Calculated properties

We ran r2SCAN meta-GGA on monoclinic Nb₂Cu₂TlRb₃O₂Te₆ (P2₁, #4) and found that its total magnetic moment per formula unit is 0.00 μB.
When monoclinic Co₂GeTe₅ (C2/m, #12) is calculated with r2SCAN+rVV10 (remark: the magnetic order is undecided), the total magnetic moment per formula unit is 0.33 μB.
We ran r2SCAN meta-GGA on hexagonal WFeN₂ (P6₃/mmc, #194) and found that its total magnetic moment per formula unit is 4.0 μB.
We ran r2SCAN+rVV10 on orthorhombic iron platinum (FePt) (Pmma, #51) and found that its total magnetic moment per formula unit is 0.00 μB.
We ran DFT (PBE) on monoclinic CuCo (C2/m, #12) (remark: another spin order may be lower) and found that its total magnetic moment per formula unit is 1.61 μB.
When FeHfTe (F-43m) is calculated with r2SCAN meta-GGA, the total magnetic moment per formula unit is 0.00 μB.
We ran r2SCAN+U+rVV10 on monoclinic CrMn₅O₁₂ (C2/m, #12) and found that its total magnetic moment per formula unit is 17.00 μB.
We ran LAK on red bronze KMo3O9 (C2/m) and found that its total magnetic moment per formula unit is 0.00 μB.
When trigonal Ge₂Si₂BrCl (P3̄m1, #164) is calculated with rev-vdW-DF2, the total magnetic moment per formula unit is 0.00 μB.
When rhombohedral Mn₂YO₄ (R3̄m, #166) is calculated with DFT (PBE) (remark: another spin order may be lower), the total magnetic moment per formula unit is 9.00 μB.
When hexagonal ZrSc₃ (P6₃/mmc, #194) is calculated with DFT (PBE), the total magnetic moment per formula unit is 0.00 μB.
When orthorhombic GaAc₂N₂ (Cmcm, #63) is calculated with r2SCAN meta-GGA, the total magnetic moment per formula unit is 0.00 μB.